Co2Rb2O5 (space group C2/c) / r2SCAN+U / unit cell volume (36 atoms): 609.1 Å³
Hg8Se5Te3 (space group P3m1) / Stillinger-Weber (force field) / unit cell volume (16 atoms): 482.3 Å³
In4S5 (space group C2/m) / r2SCAN meta-GGA / unit cell volume (36 atoms): 875.5 Å³
BeIr2Ru (space group P4/mmm) / r2SCAN meta-GGA / unit cell volume: 49.28 Å³ / number of atoms in the cell: 4 / volume per atom: 12.32 Å³
In2Au3Ag3 (space group C2) / DFT (PBEsol) / unit cell volume (32 atoms): 568.8 Å³
AlAuSiSe4 (space group I-4) / optB88-vdW / unit cell volume: 345.4 Å³ / number of formula units Z: 2
NbNBr (space group P-3m1) / DFT-LDA / unit cell volume: 201.5 Å³ / number of formula units Z: 4
half-Heusler FeNbSb / r2SCAN meta-GGA / unit cell volume: 207.8 Å³ / number of atoms in the cell: 12
Mg3GeBr3 (space group Pm-3m) / DFT (PBEsol) / unit cell volume: 168.2 Å³ / number of atoms in the cell: 7
Pb4SbAsBr2 (space group I-4m2) / DFT (PBEsol) / unit cell volume (16 atoms): 499.1 Å³ / volume per atom: 31.19 Å³
TaYBr4Cl4 (space group P2) / SevenNet-l3i5+D3(BJ) (machine-learned potential) / unit cell volume (10 atoms): 308.4 Å³
cubic SnMg2 / PBE+D3 / unit cell volume: 305.0 Å³ / number of atoms in the cell: 12
Fe4BaCsP4 (space group P4/mmm) / r2SCAN meta-GGA / unit cell volume (10 atoms): 206.6 Å³
Li2AuSn2 (space group I41/amd) / DFT (PBEsol) / unit cell volume (Z = 4): 408.0 Å³ / volume per atom: 20.40 Å³
AlAgZr (space group P-62m) / DFT-LDA / unit cell volume: 160.6 Å³ / number of formula units Z: 3
InGaO3 (space group C2/c) / HSE06 hybrid DFT / unit cell volume (40 atoms): 493.7 Å³
CuHg2InTe4 (space group Cm) / HSE06 hybrid DFT / unit cell volume (Z = 2): 525.8 Å³
Ta3VPt4Al4 (space group P-43m) / HSE06 hybrid DFT / unit cell volume (12 atoms): 213.7 Å³ / volume per atom: 17.81 Å³
CsNaTeBr4Cl2 (space group C2) / HSE06 hybrid DFT / unit cell volume: 732.2 Å³ / number of atoms in the cell: 18
In5PAs4 (space group R3m) / DFT (PBEsol) / unit cell volume (hexagonal axes): 830.3 Å³ / number of formula units Z: 3 / volume per atom: 27.68 Å³
NbBiO4 (space group Cmc21) / r2SCAN meta-GGA / unit cell volume (Z = 4): 333.7 Å³
In2Hg3ZnY6 (space group I4mm) / PET-OMat-S (machine-learned potential) / unit cell volume: 616.6 Å³ / number of atoms in the cell: 24
PbTe (space group P63/mmc) / HSE06 hybrid DFT / unit cell volume (4 atoms): 140.6 Å³ / volume per atom: 35.15 Å³
MgGeS2 (space group R-3m) / r2SCAN-L / unit cell volume (hexagonal axes, Z = 3): 227.4 Å³ / volume per atom: 18.95 Å³